DFT results

When Sn8Pt7Ni (space group P-3m1) is calculated with BEEF-vdW (remark: doubtful: it includes the strain energy of another functional's geometry), the enthalpy of mixing ΔH_mix from the P63/mmc end members PtSn and NiSn is 0.761 meV per atom.